First-principles data

According to MACE-MPA-0 (machine-learned potential), tetragonal Gd-Mn-Ti-Sn compound GdMnTiSn₂ in I-4m2, no. 119 (remark: not the ground state; without LO-TO splitting) has a highest-frequency Γ mode without LO–TO splitting of 246 cm⁻¹.
At the DFT-PBEsol level, hexagonal uranium iridium boride UIr₃B₂ in P6/mmm, no. 191 (uniaxial strain ε = +1% along [0001]) (remark: without LO-TO splitting) shows a highest-frequency Γ mode without LO–TO splitting of 660 cm⁻¹.
According to DFT-r2SCAN, hexagonal trimanganese silicide (Mn₃Si) in P6₃/mmc, no. 194 (cell parameters taken from Mn₃Ge) (remark: doubtful; without LO-TO splitting) has a highest-frequency Γ mode without LO–TO splitting of 282 cm⁻¹.
At the SOGGA level, tetragonal La-Pd-Ga compound LaPdGa₃ in I4mm, no. 107 (remark: without LO-TO splitting) shows a highest-frequency Γ mode without LO–TO splitting of 230 cm⁻¹.
According to DFT-PBEsol, tetragonal Mo-Rh-Al compound MoRh₃Al₂ in P4/mmm, no. 123 (remark: without LO-TO splitting) has a highest-frequency Γ mode without LO–TO splitting of 387 cm⁻¹.
According to DFT-r2SCAN, monoclinic neodymium disulfide (NdS₂) in P2₁/c, no. 14 (remark: without LO-TO splitting) has a highest-frequency Γ mode without LO–TO splitting of 406 cm⁻¹.
At the r²SCAN+rVV10 level, BaMg5Sb4 in P-3m1 (remark: without LO-TO splitting) shows a highest-frequency Γ mode without LO–TO splitting of 257 cm⁻¹.
According to DFT-PBEsol, BaSr3O4 in Pm-3m (+2% biaxial strain in the (001) plane, other dimensions held) (remark: without LO-TO splitting) has a highest-frequency Γ mode without LO–TO splitting of 293 cm⁻¹.